{"compound": "Hf3TaC2N2", "space_group": "Cmmm, #65", "method": "LDA", "unit cell volume [Å³]": 180.5, "number of formula units Z": 2, "volume per atom [Å³]": 11.28}
{"compound": "B4P3As", "space_group": "P3m1", "method": "GFN1-xTB (tight binding)", "unit cell volume [Å³]": 97.99, "number of formula units Z": 1}
{"compound": "calcium hafnium molybdenum oxide Ca2HfMoO6", "space_group": "P21/c, #14", "method": "r²SCAN+U", "unit cell volume [Å³]": 247.2, "number of atoms in the cell": 20, "volume per atom [Å³]": 12.36}
{"compound": "potassium lithium selenide K5LiSe3", "space_group": "P-62m, #189", "method": "SevenNet-l3i5 (machine-learned potential)", "unit cell volume (9 atoms) [Å³]": 318.4}
{"compound": "lanthanum silver zinc antimonide La2AgZnSb4", "space_group": "P-4m2, #115", "method": "PET-OMAD-S (machine-learned potential)", "unit cell volume (Z = 1) [Å³]": 201.5}
{"compound": "AlSiP", "space_group": "R3m, #160", "method": "GGA-PBEsol", "unit cell volume (hexagonal axes, Z = 6) [Å³]": 367.6}
{"compound": "hafnium niobium tungsten oxide HfNb2WO10", "space_group": "P4mm, #99", "method": "HSE06", "unit cell volume [Å³]": 202.0, "number of formula units Z": 1}
{"compound": "barium strontium hafnium oxide BaSrHf2O6", "space_group": "P4/mmm, #123", "method": "PET-OMAD-S (machine-learned potential)", "unit cell volume [Å³]": 140.3, "number of formula units Z": 1}
{"compound": "lithium lutetium oxide Li3LuO3", "space_group": "P21/m, #11", "method": "r²SCAN", "unit cell volume (Z = 2) [Å³]": 141.1}
{"compound": "AlWCN", "space_group": "P3m1", "method": "optB86b-vdW", "unit cell volume (4 atoms) [Å³]": 47.57, "volume per atom [Å³]": 11.89}
{"compound": "alpha-manganese molybdate", "space_group": "C2/m, #12", "method": "PET-OMATPES (a learned potential that was trained on r²SCAN), at its own relaxed structure and not DFT's", "unit cell volume [Å³]": 671.0, "number of formula units Z": 8}
{"compound": "nickel copper gold selenide NiCuAuSe", "space_group": "Cmcm, #63", "method": "r²SCAN+rVV10", "unit cell volume (Z = 4) [Å³]": 275.8}
{"compound": "MgBe3Te4", "space_group": "P21", "method": "r²SCAN+rVV10", "unit cell volume [Å³]": 399.7, "number of atoms in the cell": 16}
{"compound": "hafnium platinum nickel silicide HfPtNiSi2", "space_group": "I-4m2, #119", "method": "r²SCAN", "unit cell volume (10 atoms) [Å³]": 146.1}
{"compound": "Sr2ZnPBi", "space_group": "P21/m, #11", "method": "GGA-PBEsol", "unit cell volume (10 atoms) [Å³]": 299.4}
{"compound": "indium vanadium selenide In3VSe4", "space_group": "I-43m, #217", "method": "rVV10", "unit cell volume [Å³]": 462.4, "number of formula units Z": 2}
{"compound": "magnesium mercury oxide Mg2HgO3", "space_group": "Immm, #71", "method": "SevenNet-l3i5 (machine-learned potential)", "unit cell volume [Å³]": 140.2, "number of atoms in the cell": 12, "volume per atom [Å³]": 11.68}
{"compound": "indium aluminum arsenide InAlAs2", "space_group": "P-4m2, #115", "method": "r²SCAN", "unit cell volume [Å³]": 920.2, "number of atoms in the cell": 36}
{"compound": "Na2Fe2Al2Mo3O16", "space_group": "R3m", "method": "r²SCAN+U", "unit cell volume (hexagonal axes, Z = 6) [Å³]": 1948, "volume per atom [Å³]": 12.99}
{"compound": "Ca2Co2GaC", "space_group": "Immm", "method": "r²SCAN", "unit cell volume [Å³]": 213.7, "number of atoms in the cell": 12, "volume per atom [Å³]": 17.81}
{"compound": "TiWMn", "space_group": "I4mm", "method": "mBEEF", "unit cell volume (Z = 2) [Å³]": 83.03}
{"compound": "diamond cubic Si", "space_group": "Fd-3m", "method": "GFN1-xTB (tight binding)", "unit cell volume (8 atoms) [Å³]": 175.9}
{"compound": "Zn2SeTe", "space_group": "R3m", "method": "Stillinger-Weber (force field)", "unit cell volume (hexagonal axes) [Å³]": 307.7, "number of formula units Z": 3}
{"compound": "sodium strontium sulfide Na2SrS2", "space_group": "P-3m1, #164", "method": "GGA-PBEsol", "unit cell volume [Å³]": 120.8, "number of formula units Z": 1}
{"compound": "La3Cu4In4 intermetallic", "space_group": "I-43m, #217", "method": "r²SCAN", "unit cell volume (Z = 2) [Å³]": 506.8}
{"compound": "PdBeGa2 intermetallic", "space_group": "Cmcm, #63", "method": "r²SCAN", "unit cell volume [Å³]": 222.7, "number of atoms in the cell": 16}
{"compound": "CaRhSb2", "space_group": "P4/nmm", "method": "PET-OMAD-S (machine-learned potential)", "unit cell volume [Å³]": 184.8, "number of atoms in the cell": 8}
{"compound": "rutile iron(II) fluoride", "space_group": "P42/mnm, #136", "method": "GGA-PBE", "unit cell volume (6 atoms) [Å³]": 75.00, "volume per atom [Å³]": 12.50}
{"compound": "Mg2Hg2SSeTe2", "space_group": "Cmm2, #35", "method": "LDA", "unit cell volume [Å³]": 459.4, "number of formula units Z": 2}
{"compound": "BaPd2Sn2 intermetallic", "space_group": "P-1, #2", "method": "BEEF-vdW", "unit cell volume [Å³]": 132.2, "number of formula units Z": 1}
{"compound": "zirconium titanate", "space_group": "F-43m, #216", "method": "r²SCAN", "unit cell volume (24 atoms) [Å³]": 653.9, "volume per atom [Å³]": 27.25}
{"compound": "ScInGa2O6", "space_group": "Cm", "method": "GGA-PBEsol", "unit cell volume [Å³]": 232.6, "number of atoms in the cell": 20}